Calculated properties

## Ca2PtGa [R3m]
r2SCAN+rVV10 results
reflectance at a wavelength of 450 nm: 40 %
reflectance at a wavelength of 550 nm: 55 %
reflectance at a wavelength of 633 nm: 65 %
reflectance at a wavelength of 650 nm: 67 %

## Ba$_3$Rh$_2$Hg$_2$ [C2/m, no. 12]
r2SCAN results
reflectance at a wavelength of 450 nm: 45 %
reflectance at a wavelength of 550 nm: 48 %
reflectance at a wavelength of 633 nm: 49 %
reflectance at a wavelength of 650 nm: 48 %

## Zr2AlSi [P21/m]
r2SCAN results
reflectance at a wavelength of 450 nm: 47 %
reflectance at a wavelength of 550 nm: 47 %
reflectance at a wavelength of 633 nm: 48 %
reflectance at a wavelength of 650 nm: 48 %

## Y$_2$NiIr$_3$Ga$_4$ [P-4m2, no. 115]
r2SCAN results
reflectance at a wavelength of 450 nm: 54 %
reflectance at a wavelength of 550 nm: 55 %
reflectance at a wavelength of 633 nm: 55 %
reflectance at a wavelength of 650 nm: 56 %